Calculations on Li5Sb4 (space group I4/mmm) with r2SCAN+rVV10 yield a density of 4.66 g/cm³, an energy above competing phases of 105 meV/atom, a cohesive energy of 2.58 eV/atom and a states at Fermi level of 0.23 per eV per atom.